compound; space group; system; method; remark; result
Ti2Co2SiGe; P21/m; superlattice period 2 + 2; GGA-PBEsol; -; volume 13.0 Å³ per atom
Ir2SnGe (iridium tin germanide); P-3m1; superlattice period 2 + 2; PET-OMat-S (machine-learned potential); -; "polycrystalline shear modulus in the Voigt-Reuss-Hill approximation 55.71 GPa; Hill-averaged Young's modulus 150.1 GPa; Poisson's ratio (Voigt–Reuss–Hill average) 0.347; v_L (polycrystal) 4.268 km s⁻¹; S-wave velocity of the polycrystalline material 2.066 km s⁻¹; Debye characteristic temperature from elastic data 262.3 K"
LuNiGa; Pnma; -; r²SCAN; -; "CIELAB lightness 79; redness (a*) 1; b* 8; chroma in the CIE L*a*b* colour space 8"
Cd2ZnTe3; Cc; Te on Zn's site; DD-RSH-CAM; -; "ε(2-/-) − E_v 1.59 eV; E_c − ε(2-/-) 0.60 eV"
CaNi2P4 (calcium nickel phosphide); Fddd; -; r²SCAN; -; volume 16.1 Å³ per atom
intermetallic BaLa3Pd; Pm-3m; -; WC; -; average DOS within approximately ±0.2 eV of the Fermi level 2.328 states/eV per atom
Ba2MnCrO6 (barium manganese chromium oxide); C2/m; -; r2SCAN+U; -; "effective DOS N_v (T = 300 K) 2.7e+20 per cm³; valence-band separation E_v1 − E_v2 within the VBM spin channel 0.04 eV; splitting between the highest spin-up and highest spin-down valence states 0.61 eV"
intermetallic FeCoPt; P63/mmc; external pressure of 1.5 GPa; GGA-PBEsol; -; calculated energy band gap 0.00 eV
Rb2NbSe3 (rubidium niobium selenide); P-1; -; r²SCAN; -; r2SCAN gap without SOC 1.22 eV
Ta1.5Mo1.5B2; P4/mbm; random alloy; r²SCAN; -; enthalpy of formation -0.60 eV atom⁻¹
intermetallic Pt7Cu; Fm-3m; -; r²SCAN; -; "C11 340 GPa; C12 222 GPa; C44 90.4 GPa"
monoclinic NiWO4; -; under biaxial strain of +1% in the (001) plane; HSE; not the ground state; lowest optical phonon frequency at Γ (imaginary shown as negative) 93.02 cm^-1
MnGaB; Cmmm; (110) surface, 8.3 Å film; HSEsol; doubtful: it includes the strain energy of another functional's geometry; surface energy 0.93 J/m2
Cr2CoGaO6 (chromium cobalt gallium oxide); R3; germanium-for-cobalt substitution (Ge_Co), substituted fraction x = 1/4; r²SCAN; doubtful: the cells may be in different spin or electronic states, so their differences needn't come from the stated change; "lattice parameter a 4.986 angstrom; cell parameter along the c axis 13.49 angstrom; atomic volume change ΔΩ/Ω_0 -0.484 %"
BaCr(PO4)2; C2/m; -; r2SCAN+U; -; "O 2p electron count per atom (filled states) 5.0; VBM-referenced center of mass of the occupied O 2p partial DOS -3.19 eV"
Ag6BrF7; R3; -; r²SCAN; -; "in-plane (ab) electron effective mass 2.8 mₑ; electron effective mass along the c axis 33 mₑ"